Simulation summary

Q: What does r2SCAN give for Mg2Pd2In (R-3m)?
A: The nearest neighbours (Mg–Pd) is 2.71 Å and the nearest neighbours (Pd–In) is 2.81 Å.

Task: estimate the r2SCAN result for Sr₃Zn₃In (Cmcm, orthorhombic).
Answer: nearest neighbours (Zn–Zn) 2.65 Å, nearest neighbours (Zn–In) 2.85 Å and nearest neighbours (Sr–Zn) 3.25 Å

Task: estimate the r2SCAN result for TaPd5Cu2 (I4/mmm).
Answer: nearest neighbours (Pd–Cu) 2.61 Å, nearest neighbours (Pd–Pd) 2.74 Å and nearest neighbours (Ta–Pd) 2.74 Å

Q: What does r2SCAN give for NbV2WMo5 (Cmc21)?
A: The nearest neighbours (V–W) is 2.66 Å, the nearest neighbours (V–Mo) is 2.68 Å, the nearest neighbours (Mo–Mo) is 2.69 Å, the nearest neighbours (W–Mo) is 2.70 Å and the nearest neighbours (Nb–V) is 2.72 Å.

Task: estimate the r2SCAN result for Ru₂WSi (P4/mmm, tetragonal).
Answer: nearest neighbours (Ru–Si) 2.48 Å and nearest neighbours (Ru–W) 2.75 Å

Q: What does r2SCAN give for Ti₅RhIr₄ (P4/mmm, tetragonal)?
A: The nearest neighbours (Ti–Ir) is 2.69 Å and the nearest neighbours (Ti–Rh) is 2.69 Å.

Task: estimate the r²SCAN+U result for Li₃Fe₂TiO₆ (P1̄, triclinic).
Answer: nearest neighbours (Ti–O) 1.95 Å, nearest neighbours (Fe–O) 2.02 Å and nearest neighbours (Li–O) 2.06 Å

Q: What does r2SCAN give for DyTmAg2Se4 (Cmm2)?
A: The nearest neighbours (Ag–Se) is 2.70 Å, the nearest neighbours (Tm–Se) is 2.82 Å and the nearest neighbours (Dy–Se) is 2.85 Å.

Task: estimate the r2SCAN result for RbK₂AsO₄ (I4̄2m, tetragonal).
Answer: nearest neighbours (As–O) 1.70 Å, nearest neighbours (K–O) 2.60 Å and nearest neighbours (Rb–O) 3.09 Å

Task: estimate the r2SCAN result for Ni₁₂CuGe₃ (P4/mmm, tetragonal).
Answer: nearest neighbours (Ni–Ge) 2.47 Å, nearest neighbours (Ni–Cu) 2.48 Å and nearest neighbours (Ni–Ni) 2.48 Å

Q: What does r2SCAN give for Ba3Ge6O9N4 (P3)?
A: The nearest neighbours (Ge–O) is 1.72 Å, the nearest neighbours (Ge–N) is 1.83 Å and the nearest neighbours (Ba–O) is 2.70 Å.

Q: What does r2SCAN give for LaBi2IO8 (Cmmm)?
A: The nearest neighbours (I–O) is 1.85 Å, the nearest neighbours (Bi–O) is 2.22 Å and the nearest neighbours (La–O) is 2.39 Å.